DFT results

| Compound | Space group | Case | Functional | Result | lab value |
|---|---|---|---|---|---|
| Mg2Pd13 | #2 | - | r²SCAN | hull distance 26 meV/atom; atomization energy per atom 4.03 eV per atom; density of states at the Fermi level 1.16 per eV per atom; Sommerfeld parameter γ from the bare DOS at E_F 41.1 mJ/(mol K²); crystallographic density D_x 10.53 g/cm³ | - |
| Cu2CrSe4 | #121 | - | r2SCAN+rVV10 | vibrational contribution to the entropy at 50 K 34.3 J/(mol K); vibrational contribution to the entropy at 100 K 88.9 J/(mol K); vibrational contribution to the entropy at 200 K 178.5 J/(mol K); vibrational contribution to the entropy at 298 K 240.1 J/(mol K); vibrational contribution to the entropy at 600 K 357.7 J/(mol K); vibrational contribution to the entropy at 1000 K 445.2 J/(mol K) | - |
| Y2AlSn2 | #127 | - | r²SCAN | hull distance 104 meV/atom; atomization energy per atom 4.27 eV per atom; density of states at the Fermi level 0.52 per eV per atom; Sommerfeld parameter γ from the bare DOS at E_F 6.15 mJ/(mol K²); crystallographic density D_x 5.84 g/cm³; formation energy with SOC -0.605 eV per atom | - |
| LaY2Ru2 | #127 | - | r²SCAN | hull distance 116 meV/atom; atomization energy per atom 5.16 eV per atom; density of states at the Fermi level 0.46 per eV per atom; Sommerfeld parameter γ from the bare DOS at E_F 5.40 mJ/(mol K²); crystallographic density D_x 7.50 g/cm³ | - |
| CoPd5 | #189 | +1.5% (10-10) biaxial strain | PBEsol+DMFT | Sommerfeld coefficient γ 91.44 mJ/(mol K²) | - |
| SrCuInSe3 | #11 | - | r2SCAN+rVV10 | C_V at 50 K 63.0 J/(mol K); C_V at 100 K 114.0 J/(mol K); C_V at 200 K 139.2 J/(mol K); C_V at 298 K 144.6 J/(mol K); C_V at 600 K 148.2 J/(mol K); C_V at 1000 K 149.4 J/(mol K) | - |
| Sr2SnSe3F2 | #62 | - | r²SCAN | vibrational contribution to the entropy at 50 K 39.2 J/(mol K); vibrational contribution to the entropy at 100 K 110.4 J/(mol K); vibrational contribution to the entropy at 200 K 220.8 J/(mol K); vibrational contribution to the entropy at 298 K 293.6 J/(mol K); vibrational contribution to the entropy at 600 K 429.6 J/(mol K); vibrational contribution to the entropy at 1000 K 530.4 J/(mol K) | - |
| GdPdCd | P-62m | - | r²SCAN | hull distance 0.0 meV/atom; atomization energy per atom 3.75 eV per atom; density of states at the Fermi level 0.60 per eV per atom; Sommerfeld parameter γ from the bare DOS at E_F 4.23 mJ/(mol K²); crystallographic density D_x 9.47 g/cm³ | - |
| L12 Cu3Al | Pm-3m | - | r²SCAN | C_V at 50 K 21.2 J/(mol K); C_V at 100 K 57.2 J/(mol K); C_V at 200 K 84.8 J/(mol K); C_V at 298 K 92.4 J/(mol K); C_V at 600 K 98.0 J/(mol K); C_V at 1000 K 99.2 J/(mol K) | Cu3Al (phase not stated): heat capacity 96.4 J/(mol K) (298 K) |
| Zr6VRu5 | #71 | - | r²SCAN | hull distance 4 meV/atom; atomization energy per atom 6.46 eV per atom; density of states at the Fermi level 0.34 per eV per atom; Sommerfeld parameter γ from the bare DOS at E_F 9.6 mJ/(mol K²); crystallographic density D_x 8.69 g/cm³ | - |
| Ba6Pt3Au | #11 | - | r²SCAN | hull distance 18 meV/atom; atomization energy per atom 4.02 eV per atom; density of states at the Fermi level 0.61 per eV per atom; Sommerfeld parameter γ from the bare DOS at E_F 14.4 mJ/(mol K²); crystallographic density D_x 7.09 g/cm³; formation energy with SOC -0.705 eV per atom | - |
| Ca2Co5B4 | #69 | - | r²SCAN | hull distance 33 meV/atom; atomization energy per atom 5.06 eV per atom; density of states at the Fermi level 0.51 per eV per atom; Sommerfeld parameter γ from the bare DOS at E_F 13.1 mJ/(mol K²); crystallographic density D_x 5.63 g/cm³ | - |